DFT results

[r2SCAN+SOC] Rb [#139]: unit cell volume (2 atoms) = 189.9 Å³, volume per atom = 94.93 Å³
[HSE06] Ru₂Rh [#15]: volume of the conventional unit cell (Z = 4) = 159.1 Å³, volume per atom = 13.26 Å³
[PBEsol] Mg₂Cd₄Se₅Te [#8]: cell volume = 686.1 Å³, number of atoms in the cell = 24
[r2SCAN] Ti₂Fe₂RhPtAl₂ [#115]: unit-cell volume (Z = 1) = 107.8 Å³, volume per atom = 13.48 Å³